Simulation summary

ordered Cd0.25Zn0.75O [R3m, rhombohedral] | DFT-r2SCAN | lowest optical phonon frequency at Γ (imaginary shown as negative): 40.23 cm⁻¹ | lattice thermal conductivity (κ_xx + κ_yy + κ_zz)/3 at 300 K: 12.17 W m-1 K-1 | phonon thermal conductivity perpendicular to the c-axis at 300 K: 14.94 W m-1 K-1 | mean phonon thermal conductivity κ_ph at 300 K, excluding phonon-isotope scattering: 12.94 W m-1 K-1
BaLaIn2 [P4/mmm, tetragonal] | DFT-HSE06 | lowest optical phonon frequency at Γ (imaginary shown as negative): 63.53 cm⁻¹
Ti2Sn [P6_3/mmc, hexagonal], under biaxial strain of -1.5% in the (0001) plane | DFT-PBEsol | lowest optical phonon frequency at Γ (imaginary shown as negative): 45.94 cm⁻¹
SrN6 [Fddd, orthorhombic] | DFT-r2SCAN | lowest optical phonon frequency at Γ (imaginary shown as negative): 56.99 cm⁻¹
KAgSbCl6 [C2], on the lattice of KAgBiCl6 | DFT-r2SCAN | lowest optical phonon frequency at Γ (imaginary shown as negative): 15.67 cm⁻¹
ordered Ta5Mo0.5W0.5 [C2/m, monoclinic], under biaxial strain of -1.5% in the (001) plane | EAM (force field) | lowest optical phonon frequency at Γ (imaginary shown as negative): 70.01 cm⁻¹
AuHg2GaTe4 [I-4, tetragonal] | MACE-MPA-0 (machine-learned potential) | lowest optical phonon frequency at Γ (imaginary shown as negative): 25.28 cm⁻¹
Cu2CdSiS2Te2 [C2, monoclinic], -1% axial strain in the [001] direction | PET-OMat-S (machine-learned potential) | lowest optical phonon frequency at Γ (imaginary shown as negative): 48.66 cm⁻¹
Nb7Au [P4/mmm, tetragonal], under an applied pressure of 8 GPa | GFN1-xTB (tight binding) | lowest optical phonon frequency at Γ (imaginary shown as negative): 69.17 cm⁻¹
Ga3PAsSb [Cmc21] | DFT (LDA) | lowest optical phonon frequency at Γ (imaginary shown as negative): 43.83 cm⁻¹
NaAg4Cl5 [I4/mmm, tetragonal], +0.75% axial strain in the [001] direction | PET-MAD-S 1.6+D3(BJ) (machine-learned potential) | lowest optical phonon frequency at Γ (imaginary shown as negative): 12.79 cm⁻¹
K2MgGeSe4 [I-42m, tetragonal], under biaxial strain of +3.6% in the (110) plane | DFT-PBEsol | lowest optical phonon frequency at Γ (imaginary shown as negative): 74.15 cm⁻¹ | average high-frequency dielectric constant: 5.344 | n_∞ (orientational average): 2.312
ordered SrS0.5Se0.5 [R-3m, rhombohedral] | DFT-r2SCAN | lowest optical phonon frequency at Γ (imaginary shown as negative): 102.2 cm⁻¹ | lattice thermal conductivity (κ_xx + κ_yy + κ_zz)/3 at 300 K: 7.184 W m-1 K-1 | phonon thermal conductivity perpendicular to the c-axis at 300 K: 7.129 W m-1 K-1 | κ_L,c(300 K): 7.296 W m-1 K-1 | mean phonon thermal conductivity κ_ph at 300 K, excluding phonon-isotope scattering: 7.340 W m-1 K-1
V8Pd [I4/mmm, tetragonal] | DFT-PBEsol | lowest optical phonon frequency at Γ (imaginary shown as negative): 146.2 cm⁻¹
Cu3Sn [P6_3/mmc, hexagonal], under biaxial strain of +3% in the (11-20) plane | DFT-PBEsol | lowest optical phonon frequency at Γ (imaginary shown as negative): 86.36 cm⁻¹
In4PAsSb2 [Pmm2], +1% biaxial strain in the (001) plane | PET-OMat-S+D3(BJ) (machine-learned potential) | lowest optical phonon frequency at Γ (imaginary shown as negative): 29.85 cm⁻¹